According to DFT-LDA, hexagonal InMoS2 (space group P-6m2, #187) has an E_form of -0.71 eV/atom.
At the rSCAN level, PdNiSi2 (space group Pmn21) (remark: doubtful: it includes the strain energy of another functional's geometry) shows an E_form of -0.43 eV/atom.
According to GGA-PBEsol, triclinic Zr3O3N2 (space group P-1, #2) has an E_form of -2.69 eV/atom.
At the r²SCAN+U level, monoclinic AuHfTiO5 (space group P21/c, #14) shows an E_form of -2.69 eV/atom.
According to r²SCAN, tetragonal CeTcPO (space group P4/nmm, #129) has an E_form of -2.11 eV/atom.
At the GGA-PBEsol level, tetragonal MoGe2 shows an E_form of -0.24 eV/atom.
At the r²SCAN level, Ta3Ir4Ag (space group P4/mmm) shows an E_form of -0.41 eV/atom.
At the r²SCAN level, trigonal Sc2GaN3 (space group P3m1, #156) shows an E_form of -1.64 eV/atom.
At the r²SCAN+rVV10 level, TaVGe (space group I4/mmm) shows an E_form of -0.44 eV/atom.
At the HSE06+D3 level, rock-salt BaTe (space group Fm-3m, #225) shows an E_form of -2.08 eV/atom. When it is measured, the formation enthalpy is -269.6 kJ/mol, or -1.397 eV/atom.
According to r²SCAN, tetragonal ScSn2 (space group I41/amd, #141) has an E_form of -0.47 eV/atom.
At the r²SCAN+U level, tetragonal PdTi2O6 (space group P42/mnm, #136) shows an E_form of -2.36 eV/atom.
According to WC, orthorhombic ZrMo3C2N2 (space group Pmmm, #47) (remark: doubtful: it includes the strain energy of another functional's geometry) has an E_form of -0.59 eV/atom.
According to MS0, monoclinic Cd2Zn4STe5 (space group Cm, #8) (remark: doubtful: it includes the strain energy of another functional's geometry) has an E_form of -0.47 eV/atom.
According to BEEF-vdW, cubic MnV2O4 (space group Fd-3m, #227) has an E_form of -2.11 eV/atom.
According to MACE-MPA-0 (machine-learned potential), TiCrAs (space group P-62m) has an E_form of -0.61 eV/atom.
At the AM05 level, tetragonal MgLa2YN (space group P4/mmm, #123) shows an E_form of -0.36 eV/atom.
At the r²SCAN level, tetragonal Rb2PtNpO6 (space group I4/mmm, #139) shows an E_form of -1.99 eV/atom.
According to vdW-DF2, cubic Li2Pd3B (space group P4332, #212) has an E_form of -0.46 eV/atom.
At the r²SCAN level, tetragonal Ag2BeSiTe4 (space group I-42m, #121) shows an E_form of -0.14 eV/atom.
At the r²SCAN+rVV10 level, LiUBr4 (space group C2/m) shows an E_form of -1.67 eV/atom.
According to rVV10, monoclinic Sb2OSTe (space group C2/m, #12) has an E_form of -0.61 eV/atom.
According to r²SCAN+rVV10, tetragonal Mg4AlSbTe4 (space group I-4, #82) has an E_form of -0.76 eV/atom.
At the r²SCAN level, rhombohedral TlAc(SeO3)2 (space group R-3, #148) shows an E_form of -1.66 eV/atom.
At the GGA-PBEsol level, ScAlTe2 (space group P-3m1) (4 + 4 superlattice) shows an E_form of -0.70 eV/atom.
According to WC, tetragonal Pd2HgCu3 (space group P4/mmm, #123) has an E_form of -0.13 eV/atom.
According to r²SCAN+D3(BJ)-ATM, rhombohedral BeCdZn2Te4 (space group R3m, #160) (remark: doubtful: it includes the strain energy of another functional's geometry) has an E_form of -0.47 eV/atom.
According to r²SCAN, orthorhombic BaZn2O3 (space group Immm, #71) has an E_form of -2.03 eV/atom.
According to MS-PBEl, trigonal NbMo3S2Se6 (space group P3m1, #156) (remark: doubtful: it includes the strain energy of another functional's geometry) has an E_form of -0.68 eV/atom.
At the r²SCAN level, orthorhombic NiUSe3 (space group Pnma, #62) shows an E_form of -1.04 eV/atom.
According to r²SCAN, rhombohedral Fe8Co (space group R-3, #148) has an E_form of -0.06 eV/atom.
At the r²SCAN level, monoclinic Y2Mn4Cu3C3 (space group C2/c, #15) shows an E_form of -0.17 eV/atom.